Li2Mg2P3O9N (P2_13), O-site vacancy, crystallographic site 12b, atomic coordinates (0.01, 0.89, 0.21)
functional: r²SCAN with HSE06 band edges
remark: further charges may be stable
full width at half maximum of the emission band at 300 K for electron capture at charge +2: 1.07 eV

pyrite-type MgSe2 (Pa-3), I on Se's site
functional: r²SCAN with HSE06 band edges
emission FWHM at 300 K for hole capture in charge state -1: 0.40 eV

inverse spinel MgGa2O4 (Imma), O-site vacancy, 8i Wyckoff site with reduced coordinates (0.24, 0.25, 0.0)
functional: r²SCAN with HSE06 band edges
remark: further charges may be stable
emission FWHM at 300 K for hole capture in charge state +1: 0.70 eV

ordered ZnSe0.75S0.25 (P-43m), S self-interstitial
functional: HSE
full width at half maximum of the emission band at 300 K for electron capture at charge +1: 0.40 eV

SrGa2O4 (P2_1), Sr antisite on the Ga site, Wyck. 2a, frac. coords. 0.27 0.34 0.2
functional: r²SCAN with HSE06 band edges
remark: further charges may be stable
full width at half maximum of the emission band at 300 K for electron capture at charge 0: 0.68 eV